First-principles data

Compound; Space group; Functional; Result
Sc4Co2NiZn; R-3m; DFT (PBEsol); "cell volume V (hexagonal axes) 371.8 Å³; number of formula units Z 3"
orthorhombic NbZr2CN2; Immm; DFT (PBEsol); cell volume V (Z = 2) 139.2 Å³
hexagonal Nb5C6; P6_3/mcm; SevenNet-l3i5 (machine-learned potential); "cell volume V 273.0 Å³; number of formula units Z 2"
YInO2; Cm; r2SCAN meta-GGA; "cell volume V 144.1 Å³; number of atoms in the cell 8"
filled skutterudite Ru4CeSb12; -; PBE+D3; cell volume V (Z = 2) 794.2 Å³
HfZrCS; P-3m1; r2SCAN meta-GGA; cell volume V (Z = 2) 121.4 Å³
cubic YRbCs2F6; Fm-3m; r2SCAN meta-GGA; cell volume V (40 atoms) 898.1 Å³
orthorhombic Ga2Hf; Imma; r2SCAN meta-GGA; "cell volume V 204.1 Å³; number of formula units Z 4; volume per atom 17.01 Å³"